DFT results

compound; symmetry; case; method; relative change in the (001) interplanar spacing [%]
NTa; I41md, no. 109; +0.8% biaxial strain in the (001) plane; r2SCAN; -0.354
Al4MoNi5; P4/mmm, no. 123; +1.5% biaxial strain in the (001) plane; r2SCAN; -2.044
Ag2CuInS4; I-42m; +0.8% biaxial strain in the (001) plane; r2SCAN; -1.158
kesterite-type Cu2Se4SnZn; -; +1% biaxial strain in the (001) plane; r2SCAN; -1.244